First-principles data

formula  symmetry  method  result
Sr2Ni2Ir  Immm  DFT (r2SCAN)  modulus of rigidity (G) 30.8 GPa; modulus of elasticity in tension 79.3 GPa; Poisson's ratio 0.29; ρ 7.71 g/cm³; bulk modulus 55.1 GPa; A^U 1.8
orthorhombic Ni2S  Cmc21  DFT (r2SCAN)  absorption cross section per particle volume (C_abs/V) for a small sphere immersed in water, 400 to 700 nm 15 μm²/μm³; absorption cross section per particle volume (C_abs/V) for a small sphere immersed in water, 700 to 1350 nm 6.9 μm²/μm³